First-principles data

| Compound | Symmetry | Functional | Result |
|---|---|---|---|
| Mg3GaO | #221 | HISS | unit cell volume 76.03 Å³; number of atoms in the cell 5; volume per atom 15.21 Å³ |
| CeFeB2 | #62 | r²SCAN | unit cell volume 185.6 Å³; number of atoms in the cell 16 |
| Pt2Cu5Ag | I4/mmm | PET-OMAD-S (machine-learned potential) | unit cell volume (16 atoms) 207.8 Å³ |
| D022 TaAl3 | I4/mmm | EAM (force field) | unit cell volume (Z = 2) 134.7 Å³ |
| MgCd3STe3 | #160 | GGA-PBEsol | unit cell volume (hexagonal axes) 754.1 Å³; number of formula units Z 3 |
| RuIrCu | #129 | r²SCAN | unit cell volume 78.96 Å³; number of atoms in the cell 6; volume per atom 13.16 Å³ |
| Ta3Ru8Al | #160 | GGA-PBEsol | unit cell volume (hexagonal axes, Z = 3) 540.2 Å³; volume per atom 15.00 Å³ |
| MoPtSi | #216 | DFT-LDA | unit cell volume (12 atoms) 199.4 Å³ |
| Ca2Au2O7 | Fd-3m | r²SCAN | unit cell volume 1096 Å³; number of formula units Z 8 |
| Bi2Ir2O7 (bismuth iridate) | #227 | r²SCAN | unit cell volume 1104 Å³; number of atoms in the cell 88 |
| Na4Ga3Ge3O12Br sodalite | - | r²SCAN | unit cell volume 772.8 Å³; number of atoms in the cell 46 |
| SnGeSi8 | #8 | GFN1-xTB (tight binding) | unit cell volume 459.5 Å³; number of formula units Z 2 |
| MgCrF6 | #148 | PET-OMat-S (machine-learned potential) | unit cell volume (hexagonal axes) 316.1 Å³; number of atoms in the cell 24 |
| BaZrWN4 | #2 | r²SCAN | unit cell volume (14 atoms) 230.6 Å³ |
| Mn7P4 | #187 | r²SCAN | unit cell volume (Z = 1) 138.6 Å³ |
| GaGeSb | P-3m1 | r2SCAN+SOC | unit cell volume (Z = 2) 162.0 Å³ |
| WPt2SSe5 | #156 | rVV10 | unit cell volume (9 atoms) 196.6 Å³ |
| Ba2RuZnN | P4/mmm | r²SCAN | unit cell volume 126.0 Å³; number of formula units Z 1; volume per atom 25.20 Å³ |
| LiPbSb | #129 | PET-OMAD-S+D3(BJ) (machine-learned potential) | unit cell volume (Z = 2) 141.4 Å³ |
| Li4Au2InSn | #115 | r²SCAN | unit cell volume (8 atoms) 136.0 Å³ |
| Nb2Pt3Sn3 | R3m | r²SCAN | unit cell volume (hexagonal axes, 24 atoms) 493.4 Å³; volume per atom 20.56 Å³ |
| CrCo2NiB4 | #6 | MACE-MPA-0 (machine-learned potential) | unit cell volume (Z = 1) 63.96 Å³ |
| LaRh2Sn4 | #62 | r²SCAN | unit cell volume 609.6 Å³; number of atoms in the cell 28; volume per atom 21.77 Å³ |
| Cr2NiCu | #123 | GGA-PBEsol | unit cell volume 44.57 Å³; number of atoms in the cell 4; volume per atom 11.14 Å³ |
| Hg2GeSe4 | #82 | r2SCANh | unit cell volume 378.8 Å³; number of formula units Z 2 |
| Pb4HgS2Se3 | #160 | HSE | unit cell volume (hexagonal axes, Z = 3) 1069 Å³ |
| Cu2Be2O5 | #6 | r²SCAN | unit cell volume (9 atoms) 94.68 Å³; volume per atom 10.52 Å³ |
| Sr2GeO4 (strontium orthogermanate) | #139 | r2SCAN+U | unit cell volume (14 atoms) 181.6 Å³ |
| V3Ta2NbC6 | P-3m1 | GGA-PBEsol | unit cell volume 118.8 Å³; number of atoms in the cell 12 |
| sodalite-type magnesia | - | GGA-PBE | unit cell volume 178.6 Å³; number of atoms in the cell 12; volume per atom 14.89 Å³ |
| KAl2TaO6 | R-3 | BEEF-vdW | unit cell volume (hexagonal axes, 30 atoms) 375.7 Å³ |
| Co2RuPtSi8 | #25 | GGA-PBE | unit cell volume (Z = 1) 171.0 Å³ |